First-principles data

Ag2CdSiS4 in I-42m
functional: DFT (LDA)
electron effective mass: 0.18 m_e

V3SBr4Cl3 in Cm
functional: r²SCAN+U+rVV10
electron effective mass: 14.00 m_e

Cs2GaTiBr6 in Immm
functional: r²SCAN+U+rVV10
electron effective mass: 5.00 m_e

SrPbW2O8 in I-4, cell parameters taken from BaSrW2O8
functional: DFT (r2SCAN)
electron effective mass: 1.35 m_e

In2PaBr4Cl2 in C2/m
functional: r²SCAN+rVV10
electron effective mass: 6.40 m_e

Hg3Be2S5 in R3m, uniaxial strain ε = -3% along [0001]
functional: DFT (r2SCAN)
electron effective mass: 0.13 m_e

In2Al4P5Sb in P3m1
functional: PBEsol+D3(BJ)
electron effective mass: 0.36 m_e

CsSe2IO8 in C2/m
functional: DFT (r2SCAN)
electron effective mass: 0.82 m_e

AlTi2O5 in Cmcm
functional: r²SCAN+U
electron effective mass: 2.30 m_e

Pm6CrSi2S14 in P1
functional: DFT (r2SCAN)
electron effective mass: 1.10 m_e

MnPO4·H2O in C2/c
functional: r²SCAN+U
electron effective mass: 20.00 m_e

C5FeO5 in C2/c, (001) plane strained biaxially by +2%, remaining dimensions unchanged
functional: HISS
electron effective mass: 3.45 m_e

CdZn3Te2S2 in Amm2
functional: DFT (PBEsol)
electron effective mass: 0.10 m_e

MgZn5Se2Te4 in P3m1
functional: MVS
remark: doubtful: the result may have an error that comes from the set-up or the analysis
electron effective mass: 0.27 m_e

Ce3AlS6 in Cmc21
functional: DFT (r2SCAN)
electron effective mass: 12.00 m_e

Li4B9S9 in P-1
functional: DFT (r2SCAN)
electron effective mass: 2.40 m_e